DFT results

Compound; Space group; Functional; Remark; Result
tetragonal Nb₅Mo₃; P4/mmm, No. 123; HSEsol+SOC; -; "cell volume V 131.4 Å³; number of formula units Z 1"
Hg2SeS; P-4m2; PET-OMAD-S (machine-learned potential); -; "volume of the conventional unit cell 108.1 Å³; number of formula units Z 1"
trigonal Li₂Mn₃V₂Cl₁₂; P312, No. 149; PBE; -; "cell volume V 396.3 Å³; number of formula units Z 1"
orthorhombic Ru₂Si₃; -; HSE06; -; unit cell volume (40 atoms) 540.0 Å³
HfIrCu; Cmcm; r2SCAN+rVV10; -; "unit cell volume 190.7 Å³; number of atoms in the cell 12; volume per atom 15.89 Å³"
La2AuSb; Cmcm; r2SCAN+rVV10; -; "volume of the unit cell 498.9 Å³; number of formula units Z 4"
tetragonal LiMgPS₄; I4̄, No. 82; r²SCAN; -; "unit cell volume 319.5 Å³; number of formula units Z 2; volume per atom 22.82 Å³"
rhombohedral La₂Al₃Ge; R3̄m, No. 166; r²SCAN; -; cell volume V (hexagonal axes, 18 atoms) 398.2 Å³
K2RbSc3S6; Cm; PBEsol; -; unit cell volume (Z = 2) 547.7 Å³
ZrCuSi2; P4/nmm; r²SCAN; -; "unit cell volume (Z = 2) 123.8 Å³; volume per atom 15.47 Å³"
trigonal GeSi₃; P3̄m1, No. 164; revPBE; -; "unit-cell volume 172.5 Å³; number of atoms in the cell 8"
monoclinic AgFeBr₂I₂; C2, No. 5; MACE-MPA-0 (machine-learned potential); doubtful: it relaxed to a cell whose proportions differ from the given one's by over 8%; cell volume (Z = 2) 471.7 Å³
In2SSeTe; Cm; PBEsol; -; cell volume (Z = 2) 299.8 Å³
monoclinic Ba₃Nb₅O₁₄N; P2, No. 3; r2SCANh; -; unit cell volume (46 atoms) 647.2 Å³
monoclinic In₅GaTe₄; C2/m, No. 12; r²SCAN; -; unit-cell volume (20 atoms) 599.7 Å³
monoclinic MnFeAs₂; C2/m, No. 12; r²SCAN; -; "conventional cell volume 129.4 Å³; number of formula units Z 2"